{"formula": "delafossite CuRhO₂", "case": "gap: G0W0, wavelength: 589, thickness: 500", "xc": "r2SCAN", "theoretical Kane energy of the transition across the least direct gap [eV]": 0.60}
{"formula": "Br3 Cd1 In1", "sg": "#221", "case": "gap: HSE06, wavelength: 589, thickness: 500", "xc": "r2SCAN", "theoretical Kane energy of the transition across the least direct gap [eV]": 5.33}
{"formula": "InGaCl4", "sg": "Pnna", "xc": "r²SCAN+rVV10", "theoretical Kane energy of the transition across the least direct gap [eV]": 0.00}
{"formula": "monoclinic NaSbS2", "sg": "C2/c", "xc": "r²SCAN+rVV10", "theoretical Kane energy of the transition across the least direct gap [eV]": 0.00}
{"formula": "Li1 Rb2 Sb1", "sg": "#194", "xc": "r2SCAN", "theoretical Kane energy of the transition across the least direct gap [eV]": 0.00, "theoretical height of the onset of absorption above the band gap [eV]": 0.20}
{"formula": "Ge1 Li2 S4 Zn1", "sg": "#31", "xc": "r2SCAN", "theoretical Kane energy of the transition across the least direct gap [eV]": 1.40}
{"formula": "In2 Li1 P1 S2", "sg": "#115", "xc": "r²SCAN+rVV10", "theoretical Kane energy of the transition across the least direct gap [eV]": 4.01, "theoretical height of the onset of absorption above the band gap [eV]": 0.09}
{"formula": "Mo2Se3S", "sg": "P3m1", "case": "gap: HSE06, wavelength: 589, thickness: 500", "xc": "r²SCAN+rVV10", "theoretical Kane energy of the transition across the least direct gap [eV]": 0.09}
{"formula": "Ba2Cu2HgO4", "sg": "C2/m", "xc": "r2SCAN", "theoretical Kane energy of the transition across the least direct gap [eV]": 0.44}
{"formula": "Ca3Ga4MoO12", "sg": "Ia-3", "case": "gap: HSE06, wavelength: 589, thickness: 500", "xc": "r2SCAN", "theoretical Kane energy of the transition across the least direct gap [eV]": 0.00}
{"formula": "Hg1 O48 Re12 Sr6", "sg": "#89", "case": "gap: HSE06, wavelength: 420, thickness: 500", "xc": "r2SCAN", "theoretical Kane energy of the transition across the least direct gap [eV]": 0.05}
{"formula": "SrIn2S4", "sg": "Cmcm", "case": "gap: HSE06, wavelength: 589, thickness: 500", "xc": "r²SCAN+rVV10", "theoretical Kane energy of the transition across the least direct gap [eV]": 1.07}